Compound	Space group	System	Theory	Result	experiment
TaBO4	I41/amd	-	harmonic phonons in HSE06 (as a correction to r2SCAN's)	HSE06 ratio of the top to the bottom of the first phonon gap (1 if gapless) 1.05; ZPE (HSE06) 103.0 meV per atom; vibrational entropy at 298 K (HSE06) 69.0 J/(mol K); heat capacity at 298 K in the harmonic approximation (HSE06) 87.6 J/(mol K)	-
rhombohedral KNbO3	R3m	element: O	harmonic phonons in HSE06 (as a correction to r2SCAN's)	HSE06 ratio of the top to the bottom of the first phonon gap (1 if gapless) 1.09; ZPE (HSE06) 62.4 meV per atom; vibrational entropy at 298 K (HSE06) 101.0 J/(mol K); heat capacity at 298 K in the harmonic approximation (HSE06) 98.5 J/(mol K); average O phonon frequency (HSE06) 417 1/cm; average force constant of oxygen (HSE06) 204 N/m	-
lithium oxide (Li<sub>2</sub>O<sub>2</sub>)	#136	element: Li	harmonic phonons in HSE06 (as a correction to r2SCAN's)	HSE06 ratio of the top to the bottom of the first phonon gap (1 if gapless) 1.07; ZPE (HSE06) 77.9 meV per atom; vibrational entropy at 298 K (HSE06) 62.4 J/(mol K); heat capacity at 298 K in the harmonic approximation (HSE06) 70.8 J/(mol K); Li phonon band center from HSE06 438 1/cm; average force constant of lithium (HSE06) 89 N/m	Li2O2 (P63/mmc): heat capacity = 70.67 J/(mol K) (298 K); Li2O2 (hexagonal, P63/mmc): standard entropy = 58.2 J/(mol K) (298 K)
V2P2O7	P21/c	element: V	harmonic phonons in HSE06 (as a correction to r2SCAN's, with PBEsol+U's Born charges)	HSE06 ratio of the top to the bottom of the first phonon gap (1 if gapless) 1.06; ZPE (HSE06) 93.4 meV per atom; vibrational entropy at 298 K (HSE06) 169 J/(mol K); heat capacity at 298 K in the harmonic approximation (HSE06) 178 J/(mol K); V phonon band center from HSE06 233 1/cm; average force constant of vanadium (HSE06) 191 N/m	-
lead zirconium oxide (PbZrO<sub>3</sub>)	#160	element: Zr	harmonic phonons in HSE06 (as a correction to r2SCAN's)	HSE06 ratio of the top to the bottom of the first phonon gap (1 if gapless) 1.1; ZPE (HSE06) 52.4 meV per atom; vibrational entropy at 298 K (HSE06) 135.0 J/(mol K); heat capacity at 298 K in the harmonic approximation (HSE06) 103.5 J/(mol K); Zr phonon band center from HSE06 227 1/cm; average force constant of zirconium (HSE06) 341 N/m	-
lithium silver aluminum telluride (LiAgAl<sub>2</sub>Te<sub>4</sub>)	#7	-	harmonic phonons in HSE06 (as a correction to r2SCAN's)	HSE06 ratio of the top to the bottom of the first phonon gap (1 if gapless) 1.88; ZPE (HSE06) 31.1 meV per atom; vibrational entropy at 298 K (HSE06) 305.6 J/(mol K); heat capacity at 298 K in the harmonic approximation (HSE06) 184.8 J/(mol K)	-